HgSe (C2/c) | r²SCAN+rVV10 | unit cell volume (Z = 12) 642.5 Å³
cubic Au2Sn3Pb (Pn-3m, cubic) | LDA | unit cell volume 299.3 Å³ | number of formula units Z 2 | volume per atom 24.94 Å³
monoclinic AgAuBr2Cl2 (C2/c, monoclinic) | r²SCAN+rVV10 | unit cell volume (24 atoms) 619.2 Å³
hexagonal HfTe2 (P63mc, hexagonal) | r²SCAN+D3(BJ) | unit cell volume (6 atoms) 187.3 Å³
cubic Na3LiCl4 (P-43m, cubic) | PET-OMAD-S (machine-learned potential) | unit cell volume 214.5 Å³ | number of formula units Z 1
rhombohedral PtCoFe6 (R-3m, rhombohedral) | EAM (force field) | unit cell volume (hexagonal axes, Z = 3) 277.1 Å³
rhombohedral Ga4AlP5 (R3m, rhombohedral) | GFN1-xTB (tight binding) | unit cell volume (hexagonal axes, 30 atoms) 668.0 Å³
LiF (Fm-3m) | LDA | unit cell volume (Z = 4) 59.43 Å³
rhombohedral LaYO3 (R-3, rhombohedral) | HSE06 | unit cell volume (hexagonal axes) 477.7 Å³ | number of formula units Z 6
rhombohedral Hg5SSeTe3 (R3m, rhombohedral) | PBEsol | unit cell volume (hexagonal axes) 948.1 Å³ | number of formula units Z 3
cubic IrPtGe (F-43m, cubic) | r2SCAN | unit cell volume (12 atoms) 191.9 Å³
tetragonal V4Mn (I4/m, tetragonal) | OFR2 | unit cell volume 124.3 Å³ | number of formula units Z 2
rhombohedral Sn2Ge3SSe4 (R3m, rhombohedral) | HSE06 | unit cell volume (hexagonal axes) 732.5 Å³ | number of formula units Z 3
WC-type MoN (P-6m2, hexagonal) | rev-vdW-DF2 | unit cell volume (2 atoms) 20.19 Å³
tetragonal Sr2BiBr2 (I4/mmm, tetragonal) | r2SCAN | unit cell volume (Z = 2) 365.4 Å³
monoclinic Li2CdSnSe2Te2 (C2, monoclinic) | HSE06 | unit cell volume 469.0 Å³ | number of atoms in the cell 16 | volume per atom 29.31 Å³
tetragonal La2Ir3ZnGa4 (P-4m2, tetragonal) | r2SCAN | unit cell volume (10 atoms) 190.9 Å³
SeI2 (P42/mnm) | r²SCAN+D3(BJ) | unit cell volume (6 atoms) 251.8 Å³ | volume per atom 41.97 Å³
rhombohedral Ca2NBr (R-3m, rhombohedral) | PET-OMat-S+D3(BJ) (machine-learned potential) | unit cell volume (hexagonal axes) 239.3 Å³ | number of atoms in the cell 12
rhombohedral InAs (R3m, rhombohedral) | HSE06+D3 | unit cell volume (hexagonal axes, Z = 15) 819.3 Å³
NaBrF2 (R-3m) | WC | unit cell volume (hexagonal axes, 12 atoms) 225.7 Å³
Rb2AgBiCl6 (P4/mmm) | PBE | unit cell volume (10 atoms) 336.8 Å³
monoclinic Zn3CdSSe2Te (Pm, monoclinic) | Stillinger-Weber (force field) | unit cell volume 197.3 Å³ | number of formula units Z 1
orthorhombic RuPt4NiSi4 (Amm2, orthorhombic) | PET-OMat-S (machine-learned potential) | unit cell volume 289.7 Å³ | number of formula units Z 2 | volume per atom 14.48 Å³
Sc2Mo2BC2 (P1) | PET-OMAD-S (machine-learned potential) | unit cell volume 182.3 Å³ | number of atoms in the cell 14
trigonal WCoNi2Si5 (P3m1, trigonal) | PBEsol | unit cell volume (Z = 1) 119.5 Å³ | volume per atom 13.28 Å³
monoclinic CoSi3P3 (Cm, monoclinic) | PBE | unit cell volume (Z = 2) 219.8 Å³
β-CaB4O7 | HSE06 | unit cell volume 193.9 Å³ | number of formula units Z 2 | volume per atom 8.080 Å³
monoclinic YCuMgO3 (P21/c, monoclinic) | r2SCAN | unit cell volume (24 atoms) 327.8 Å³
tetragonal TiHfCN (P4/mmm, tetragonal) | PBE | unit cell volume 44.22 Å³ | number of formula units Z 1
Hf4Se2TeS5 (Cm) | SCAN+rVV10 | unit cell volume 584.0 Å³ | number of formula units Z 2
orthorhombic Hf4C3N (Cmmm, orthorhombic) | r2SCAN | unit cell volume (16 atoms) 196.4 Å³